{"formula": "BaMg₂Cu", "sg": "#63", "xc": "DFT (r2SCAN)", "unsigned quadrupole coupling constant (QCC) of Mg [MHz]": 5.33, "Mg NQR frequency ν_NQR (highest line) [MHz]": 1.52, "copper electric field gradient (Vzz) [×10²¹ V/m²]": 4.47, "asymmetry parameter η of the Cu EFG tensor": 0.52, "unsigned quadrupole coupling constant (QCC) of Cu [MHz]": 23.8, "Cu NQR frequency ν_NQR (highest line) [MHz]": 12.4}
{"formula": "ScVO₄", "sg": "#2", "xc": "DFT (r2SCAN)", "magnetization M [μ_B/atom]": 0.00}
{"formula": "Na3Sn2TaSe6", "sg": "C2/m", "xc": "hybrid DFT (HSE06)", "calculated min. direct gap [eV]": 0.63, "calculated Eg (with SOC) [eV]": 0.55, "calculated lowest direct energy gap with spin–orbit effects [eV]": 0.59}
{"formula": "Zn₃GaRhO₆", "sg": "#160", "case": "n-type carriers", "xc": "r2SCAN+SOC", "remark": "The undoped crystal's own electrons and holes change the coefficient by 10 μV/K or more up to 10¹⁸ per cm³ at 900 K, and the second set's often at heavier doping and lower temperature too. Those values hang on the gap, and on giving electrons and holes the same relaxation time. r2SCAN usually makes a gap too narrow. HSE06 gives these bands a gap of 2.30 eV", "maximum S²σ/τ at room temperature [×10¹⁰ W/(m K² s)]": 2.4, "maximum S²σ/τ at 600 K [×10¹⁰ W/(m K² s)]": 6.2, "maximum S²σ/τ at 900 K [×10¹⁰ W/(m K² s)]": 10}
{"formula": "PbPuTiO6", "sg": "P-31c", "xc": "hybrid DFT (HSE06)", "calculated electronic band gap [eV]": 2.00}
{"formula": "Ba₂Sr₂Pd₃", "sg": "#12", "xc": "DFT (r2SCAN)", "saturation magnetic polarisation Js [T]": 0.014, "Fermi-level spin polarization [%]": -5}
{"formula": "Cd₃In₂Cl₈", "sg": "#12", "xc": "r2SCAN+rVV10", "indium electric field gradient (Vzz) [×10²¹ V/m²]": -2.93, "asymmetry parameter η of the In EFG tensor": 0.32, "unsigned quadrupole coupling constant (QCC) of In [MHz]": 54.6, "In NQR frequency ν_NQR (highest line) [MHz]": 9.02}
{"formula": "Sr₄CdTl₃", "sg": "#139", "xc": "DFT (r2SCAN)", "width of the hyperbolic region [eV]": 0.00, "average interband ε₂ between 800 and 2500 nm": 27}